First-principles data

TaSiAs (P4/nmm, tetragonal) | optB88-vdW | unit cell volume (6 atoms) 99.38 Å³
Au₄In₂Sn₃BiSb₂ (I4̄2m, tetragonal) | MACE-MPA-0 (machine-learned potential) | conventional cell volume 635.9 Å³ | number of formula units Z 2